formula & symmetry & method & remark & result \\
\hline
ZnPdO2 & P42/mmc & r2SCAN & - & density 6.90 g/cm^3; decomposition energy (negative if stable) 61 meV/atom; E_coh per atom 3.84 eV atom⁻¹ \\
Cd₂O₃Sr & Cmcm & r2SCAN & - & density 5.93 g/cm^3; decomposition energy (negative if stable) 62 meV/atom; E_coh per atom 3.83 eV atom⁻¹ \\
MgNi₂O₄ & I4₁/amd & r2SCAN & - & density 4.93 g/cm^3; decomposition energy (negative if stable) 29 meV/atom; E_coh per atom 4.81 eV atom⁻¹; density of states at the Fermi level 0.03 per eV per atom \\
a-Al₁₅.₇Si₁₂.₅Hf₈.₅Zr₃.₆O₃₃.₄N₂₆.₃ & - & r2SCAN+rVV10 & a learned potential made the glass & density 4.91 g/cm^3 \\
CuNi2Te2 & Pmm2 & r2SCAN & - & density 8.18 g/cm^3; decomposition energy (negative if stable) 88 meV/atom; E_coh per atom 3.62 eV atom⁻¹; density of states at the Fermi level 0.62 per eV per atom \\
F₇KMgZr & P2₁/c & r2SCAN & - & density 3.52 g/cm^3; decomposition energy (negative if stable) 14 meV/atom; E_coh per atom 5.25 eV atom⁻¹ \\
Ag₂CdO₄ & I4₁/amd & r2SCAN & - & density 6.47 g/cm^3; decomposition energy (negative if stable) 117 meV/atom; E_coh per atom 2.95 eV atom⁻¹ \\
a-Hf-Lu-Si-Ta-O (cation ratio Hf:Lu:Si:Ta = 73:11:11:5) & - & r2SCAN+rVV10 & a learned potential made the glass & density 8.771 g/cm^3; Young's modulus E 125 GPa; average cation coordination number 6.12; mean nearest-neighbour bond distance 2.088 Å; formation energy per atom -3.61 eV atom⁻¹ \\
a-Al-Sc-Si-Sr-O (cation ratio Al:Sc:Si:Sr = 59:20:16:5) & - & a learned potential & - & density 3.065 g/cm^3; number density 80.376 atoms/nm³; average cation coordination number 4.746 \\
Cl₆Na₂PbSr & R3 & r2SCAN & - & density 3.217 g/cm^3; mean nearest-neighbour distance 2.787 Å; unit cell dimension a 7.203 Å; unit-cell edge length c 19.08 Å; avg. NN distance at the Cl site (4 neighbors) 2.860 Å \\
amorphous Sn76Mg18Ga6 oxide & - & r2SCAN+rVV10 & a learned potential made the glass & density 6.07 g/cm^3 \\
MgPb₂Rh₂ & P3̄m1 & r2SCAN & - & density 10.57 g/cm^3; decomposition energy (negative if stable) 75 meV/atom; E_coh per atom 3.89 eV atom⁻¹; density of states at the Fermi level 0.46 per eV per atom \\